Cu2CdGeTe2Se2 [C2], In on Cd's site / HSE06 / transition level above valence band (+1/0): 0.79 eV / transition level below conduction band (+1/0): 0.00 eV
BaSr2GaO4F [No. 140], Ga-site vacancy, under the most favorable growth conditions for the defect / r2SCAN with HSE06 band edges / formation energy with Fermi level in mid gap: 1.43 eV
TaGa3 [Imm2] / r2SCAN / states at the Fermi level per eV per atom of its element (Ta 5d): 0.80 / states at the Fermi level per eV per atom of its element (Ga 4s): 0.060 / states at the Fermi level per eV per atom of its element (Ga 4p): 0.18
Li2TiV2S6 [C2/m] / r2SCAN / site moments (Ti): 0.22 μB / site moments (V): 1.66 μB
NbInO2 [No. 166] / HSE06 (remark: without LO-TO splitting) / top optical phonon: 483 cm⁻¹
RbAu(SeO4)2 [No. 12], 300 K / r2SCAN / lattice thermal conductivity (a): 0.59 W/(m K) / lattice thermal conductivity (c): 0.39 W/(m K)
SrZnNpO5 [No. 15] / r2SCAN shifted to the HSE06 gap / refractive index at long wavelengths: 1.99 / electronic permittivity: 3.98 / refractive index at 589 nm: 2.05 / birefringence at long wavelengths: 0.076 / birefringence at 589 nm: 0.075 / Abbe number: 24
LaYRhAg [No. 216] / r2SCAN / calculated band gap: 0.00 eV
Ba2CuIrGe6 [No. 38] / r2SCAN / density: 7.507 g/cm³ / mean distance to the nearest neighbour: 2.676 Å / lattice constant a: 6.460 Å / lattice constant b: 6.494 Å / lattice constant c: 10.19 Å / mean distance from the Ir site to its 5 nearest neighbours: 2.479 Å
PtAsBr [No. 131] / r2SCAN+rVV10 / states at Fermi level with spin-orbit coupling: 0.16 per eV per atom
interface between a-SiO2 and GaN / r2SCAN with hybrid band edges (remark: a learned potential made the glass) / hole barrier: 2.934 eV [observed: the interface of GaN with SiO2: valence band offset = 2.4 eV (GaN's edge is the higher, ALD film, XPS)]
La5Ge2Te2 [No. 64] / r2SCAN+rVV10 / energy of formation: -1.30 eV per atom
O1-NiO2, O-site vacancy / r2SCAN+rVV10 with HSE06 band edges / unpaired electrons (charge 0): 0.00 / unpaired electrons (charge -1): 1
(1-10)-oriented C22H18CuN10O14S4 surface [No. 2], O-terminated, with half a plane of O2N2H2, H, C2O and N beneath, from the bulk band edges / r2SCAN+rVV10 / surface ionization energy: 6.19 eV
CaAuInAl [No. 38] / r2SCAN / energy of formation: -0.62 eV per atom
Fe2(SO4)3 [No. 148] / r2SCAN+U and HSE06 / strongest infrared line: 1090 cm-1 / strongest infrared line's intensity: 6905 km/mol / total infrared intensity: 19165 km/mol / highest polar longitudinal frequency: 1276 cm-1
MnCo8 [No. 139] / r2SCAN+DMFT at 600 K with a fixed double counting, paramagnetic / paramagnet's gap by DMFT: 0.0 eV / largest instantaneous local moment along one axis by DMFT: 3.13 μB / paramagnet's largest lasting local moment along one axis by DMFT: 2.63 μB
Hf3GeO8 [No. 215], Hf-site Al / r2SCAN with HSE06 band edges / zero phonon line (electron capture at charge 0): 4.76 eV / relaxation energy (electron capture at charge 0): 1.51 eV / mean phonon energy (electron capture at charge 0): 55 meV / lower bound on the Huang Rhys factor (electron capture at charge 0): 27.7 / classical barrier to nonradiative capture (electron capture at charge 0): 1.75 eV / emission peak if radiative (electron capture at charge 0): 3.25 eV
C-type Y2O3, O-site N adjacent to H at an interstitial site / r2SCAN / metastable transition level above valence band (+3/+2): 0.45 eV / metastable transition level above valence band (+2/+1): 0.34 eV / metastable transition level above valence band (+1/0): 0.45 eV / metastable transition level above valence band (0/-1): 4.64 eV / metastable transition level above valence band (-1/-2): 2.79 eV
Mo3Rh [No. 223] / PBEsol / lowest optical phonon at the zone centre (negative if imaginary): 102.5 cm⁻¹
SrWMnP2 [No. 119] / r2SCAN / permittivity at 633 nm (ε1): 6.0 / permittivity at 633 nm (ε2): 13
AlSCl [No. 29] / HSE06 / calculated band gap: 5.65 eV
Ag2VO(P2O7) [No. 14] / r2SCAN+U / net moment: 0.04 μB per atom
Ca3SbP [Cm] / r2SCAN+rVV10 / mean Bader basin volume (Ca): 16.2 Å³ / mean Bader basin volume (Sb): 59.2 Å³ / mean Bader basin volume (P): 47.3 Å³